First-principles data

intermetallic ZrCoNiGa in Imm2, No. 44 | DFT (PBEsol) | volume of the conventional unit cell: 108.3 Å³ | number of atoms in the cell: 8
intermetallic ThTl in Pbcm, No. 57 | r2SCAN meta-GGA | unit-cell volume (24 atoms): 717.4 Å³
TiAlSi2 (titanium aluminum silicide) in I4/mmm, No. 139 | DFT (PBE) | cell volume V: 115.1 Å³ | number of atoms in the cell: 8 | volume per atom: 14.39 Å³
AuCrSe2 (gold chromium selenide) in R3m, No. 160 | DFT (PBEsol) | unit-cell volume (hexagonal axes, Z = 3): 241.1 Å³
intermetallic Ti5W in Cmmm, No. 65 | r2SCAN meta-GGA | volume of the unit cell: 203.9 Å³ | number of formula units Z: 2
ZrTiGe2Si2 in F222 | DFT (PBE) | cell volume V: 393.3 Å³ | number of formula units Z: 4 | volume per atom: 16.39 Å³
h-BN in P63/mmc | GFN1-xTB (tight binding) | unit cell volume: 36.76 Å³ | number of atoms in the cell: 4
zircon-type GdVO4 | r2SCAN+U | volume of the conventional unit cell (24 atoms): 330.2 Å³
intermetallic Ru2Ga3 in P6_3/mmc, No. 194 | DFT (PBEsol) | cell volume V: 153.4 Å³ | number of atoms in the cell: 10 | volume per atom: 15.34 Å³
hexagonal Pd2Si | SevenNet-0 (machine-learned potential) | volume of the conventional unit cell: 131.5 Å³ | number of atoms in the cell: 9
VMoSb4 in Cm | HSE06 hybrid DFT | unit-cell volume (12 atoms): 247.3 Å³
K3InBr4 (potassium indium bromide) in I4/mmm, No. 139 | HSE06 hybrid DFT | cell volume V (16 atoms): 594.6 Å³ | volume per atom: 37.16 Å³
KClO2 in Cmcm, No. 63 | r2SCAN meta-GGA | unit cell volume: 285.6 Å³ | number of atoms in the cell: 16
Ca2SnI3 (calcium tin iodide) in P-3m1, No. 164 | r2SCAN+rVV10 | cell volume V: 450.6 Å³ | number of formula units Z: 2
DyNi4C (dysprosium nickel carbide) in P6/mmm, No. 191 | DFT (PBE) | unit cell volume (12 atoms): 146.0 Å³ | volume per atom: 12.17 Å³
Zr3Co2NiSi3 in P3m1 | MACE-MPA-0 (machine-learned potential) | unit cell volume: 150.8 Å³ | number of formula units Z: 1
SrAuPdSi2 (strontium gold palladium silicide) in I-4m2, No. 119 | HSE06 hybrid DFT | volume of the conventional unit cell: 191.0 Å³ | number of formula units Z: 2
HgIn2Se4 (mercury indium selenide) in P-42m, No. 111 | DFT (PBEsol) | unit-cell volume (7 atoms): 198.0 Å³ | volume per atom: 28.28 Å³
Zn3STe2 in Cmc21 | vdW-DF-C09 | conventional cell volume: 612.7 Å³ | number of formula units Z: 4
YScO3 (yttrium scandium oxide) in Pnma, No. 62 | PET-OMAD-S (machine-learned potential) | cell volume V: 241.1 Å³ | number of atoms in the cell: 20
BaMg2SbBi in Cm, No. 8 | r2SCAN meta-GGA | volume of the unit cell: 334.2 Å³ | number of atoms in the cell: 10
ScInN2 (scandium indium nitride) in R-3m, No. 166 | DFT (PBEsol) | conventional cell volume (hexagonal axes): 141.8 Å³ | number of formula units Z: 3
CaNi5O10 (calcium nickel oxide) in C2/m, No. 12 | r2SCAN meta-GGA | unit cell volume: 374.1 Å³ | number of formula units Z: 2 | volume per atom: 11.69 Å³
Au3Ga2 in P-3m1 | HSE06 hybrid DFT | conventional cell volume (5 atoms): 94.11 Å³
SrZn2P2 (strontium zinc phosphide) in P-3m1, No. 164 | r2SCAN+rVV10 | conventional cell volume (5 atoms): 101.2 Å³
Pb2CdSn2S5 (lead cadmium tin sulfide) in R-3m, No. 166 | DFT-LDA | unit cell volume (hexagonal axes, 30 atoms): 699.0 Å³ | volume per atom: 23.30 Å³
ordered Hf0.25Zr0.75S2 in Pmmm, No. 47 | MACE-MPA-0 (machine-learned potential) | cell volume (12 atoms): 244.7 Å³ | volume per atom: 20.40 Å³
ordered LiTa0.5Nb0.5Se3 in R3, No. 146 | HSE06 hybrid DFT | cell volume (hexagonal axes): 663.4 Å³ | number of atoms in the cell: 30
SrAgO2 (strontium silver oxide) in P4/mmm, No. 123 | r2SCAN meta-GGA | volume of the conventional unit cell: 59.24 Å³ | number of atoms in the cell: 4 | volume per atom: 14.81 Å³
CuPt in P4/nmm | PET-OMat-S (machine-learned potential) | cell volume: 54.99 Å³ | number of atoms in the cell: 4 | volume per atom: 13.75 Å³
K2SiS4 in C2, No. 5 | r2SCAN meta-GGA | volume of the conventional unit cell: 778.4 Å³ | number of formula units Z: 4
intermetallic Mg2Sc2Zn in I4/mmm, No. 139 | DFT (PBEsol) (remark: doubtful: it relaxed to a cell whose proportions differ from the given one's by over 8%) | unit cell volume: 208.7 Å³ | number of atoms in the cell: 10